Ca₂YZn₂ (space group P4/mbm) by r²SCAN => L* 83, CIELAB a* (+ red, − green) 4, b* value -3, C* value in CIELAB color space 5
Cs₂LiS₄V (space group Fddd) by r2SCAN+SOC => carrier concentration n = p in the undoped material at 900 K 4.7e+15 cm^-3